Calculated properties

Within HSE06 hybrid DFT, Cu2(SO4)3 (R-3, no. 148) is found to have a theoretical minimum direct band gap of 1.72 eV.

Ca2Mn3AgGe4 (C222, no. 21) was studied in SevenNet-l3i5 (machine-learned potential), where its V/N equals 18.7 A^3/atom.

BaRhCuSb2 (P4/nmm, no. 129) was studied in r2SCAN meta-GGA, where its formation enthalpy equals -0.69 eV per atom.

Within r2SCAN meta-GGA, Ga2NP (R3m, no. 160) (-3% equibiaxial strain in (0001)) is found to have a lowest ω_opt(Γ) (< 0 if imaginary) of 69.31 cm^-1.